Simulation summary

Task: estimate the PET-OMAD-S (machine-learned potential) result for RbKMg₂BiSb (Imm2).
Answer: unit cell volume 794.1 Å³ and number of formula units Z 4

Task: estimate the HSE12 result for IrPdNi₂Si₂ (P4mm).
Answer: unit cell volume (6 atoms) 72.77 Å³